DFT results

Ni2InAl in P63/mmc by r²SCAN → mean Bader atomic volume of nickel 15.9 Å^3, mean Bader atomic volume of indium 17.1 Å^3, mean Bader atomic volume of aluminum 7.6 Å^3
La<sub>3</sub>N<sub>2</sub>Cl<sub>3</sub> in Cmcm, orthorhombic by r²SCAN+rVV10 → electric field gradient (EFG) V<sub>zz</sub> at nitrogen nuclei -0.71 ×10²¹ V/m², quadrupole asymmetry parameter for nitrogen 0.97, magnitude of the N quadrupole coupling constant 0.350 MHz, highest zero-field quadrupole resonance frequency of the N nuclei 0.347 MHz
Rb<sub>2</sub>KTl<sub>3</sub>Cl<sub>6</sub> in C2/m, monoclinic by r²SCAN+rVV10 → 4p-projected electron count per Rb site in the occupied bands 6.0, barycentre of the filled part of the Rb 4p band referenced to the valence band edge E<sub>v</sub> -9.02 eV, 3p-projected electron count per K site in the occupied bands 6.0, barycentre of the filled part of the K 3p band referenced to the valence band edge E<sub>v</sub> -11.75 eV, 6s-projected electron count per Tl site in the occupied bands 1.9, barycentre of the filled part of the Tl 6s band referenced to the valence band edge E<sub>v</sub> -2.87 eV
Ti<sub>4</sub>Au<sub>2</sub>CN in P-3m1, trigonal by r²SCAN → V/N 13.6 Å3/atom
cadmium cyanamide in I-42d, tetragonal by r²SCAN → calculated smallest valence-to-conduction band gap at the same k-point 3.124 eV
Pb3MgS4 in Cmmm by HSE06 → V/N 24.4 Å3/atom
Y<sub>2</sub>ZrAg<sub>3</sub> in P-3m1, trigonal, at the lattice parameters of Y<sub>2</sub>ZrRh<sub>3</sub> by r²SCAN → nearest-neighbor distance averaged over all atoms 2.894 Å, avg. 1NN shell distance (Ag site) 3.066 Å
Ir<sub>2</sub>CuZn in C2/m, monoclinic by r²SCAN (remark: metallic, and in good metals electrons carry most of the heat) → K/G 2.75, longitudinal wave velocity 4.82 km s⁻¹, shear wave velocity 2.38 km s⁻¹, average speed of sound 2.68 km s⁻¹, Debye temperature θ<sub>D</sub> 335 K, minimum phonon thermal conductivity 0.94 W/m·K
fluorite uranium dioxide by r²SCAN+U → 6d-projected electron count per U site in the occupied bands 1.4, barycentre of the filled part of the U 6d band referenced to the valence band edge E<sub>v</sub> -5.13 eV, 5f-projected electron count per U site in the occupied bands 2.7, barycentre of the filled part of the U 5f band referenced to the valence band edge E<sub>v</sub> -1.18 eV, 2p-projected electron count per O site in the occupied bands 4.7, barycentre of the filled part of the O 2p band referenced to the valence band edge E<sub>v</sub> -4.19 eV
ordered Ga<sub>0.75</sub>Al<sub>0.25</sub>P<sub>0.5</sub>Sb<sub>0.5</sub> in R3m, rhombohedral by PET-OMAD-S (machine-learned potential) → wavenumber of the lowest-lying optical phonon at the Brillouin zone centre (negative if imaginary) 37.86 cm⁻¹
BiMg3O5 in Pnnm by r²SCAN+rVV10 → E<sub>f</sub> -2.35 eV/atom
MnAuO<sub>3</sub> in P2<sub>1</sub>/m, monoclinic by r²SCAN+U shifted to the HSE06 gap → long-wavelength limit of the optical refractive index n<sub>∞</sub> 2.35, electronic dielectric constant 5.52, index of refraction at 589 nm 2.47, birefringence Δn at long wavelengths 0.373, birefringence at a wavelength of 589 nm 0.422, V-number 13